Simulation summary

r2SCAN predicts that Gd2Ru3Ge5 in Ibam has an average QTAIM charge of Gd of 1.60 e, an average QTAIM charge of Ru of -0.72 e and an average QTAIM charge of Ge of -0.21 e. LDA gives V2Pd in P4/nmm a mean density of states in a window of roughly ±0.4 eV centred on E_F of 0.976 states/eV per atom. r2SCAN predicts that Sr2Pd3AgGe4 in P-4m2 has a width of the photon-energy range with hyperbolic dispersion of 0.00 eV and an average interband ε₂ between 800 and 2500 nm of 36. r2SCAN predicts that SrCu3Si2 in P6/mmm has a net magnetic moment μ of 0.00 μ_B/atom. HSE06 predicts that Sn-site Cd (CdSn) (next to 3 Cu and 3 Ni) in Ni2AuCuSn4 in P-3m1 (substitution level 1/16) has a substitution energy E_sub of 0.63 eV. r2SCAN+rVV10 gives Mg11(CN2)9(OH)2Cl2 in P-3m1 a net magnetic moment μ of 0.00 μ_B/atom. HSE06 + SOC gives MgZrN2 in I41/amd an intrinsic carrier concentration at 900 K of 3.1e+15 per cm³. r2SCAN gives Rb3VO(CO3)(O2)2 in Cm (remark: signs depend on the cell's orientation) a SHG coefficient d31 of 1.92 pm/V, a SHG coefficient d11 of 1.90 pm/V, a SHG coefficient d13 of 1.63 pm/V, a SHG coefficient d12 of -1.08 pm/V, a SHG coefficient d32 of 0.81 pm/V and a SHG coefficient d33 of 0.34 pm/V.